DFT results

- OsTa₂ (I4/mmm): r²SCAN net moment 0.00 μB/formula unit
- Ba₂Fe₂O₅ (dibarium ferrite) (R-3m): r²SCAN magnetic moment per formula unit 0.00 μB
- Ir₂YLaH₄ (Amm2): r²SCAN magnetic moment 0.00 μB/formula unit
- TiFe2Ga (Fm-3m): PBEsol net magnetic moment 0.9 μB per formula unit